Computed values

At the r2SCANh level, K2TiSi3O9 (P63/m) shows a total spin moment of 0.00 μB per formula unit. At the HSE06 level, WSiO5 (C2/c) shows a total spin moment of 0.00 μB per formula unit. At the r2SCAN+D4 level, Sb3TeS2 (#164) shows a total spin moment of 0.00 μB per formula unit. At the r²SCAN level, Ni6Pt2CoFe3 (#6) (remark: another spin order may be lower) shows a total spin moment of 15.76 μB per formula unit.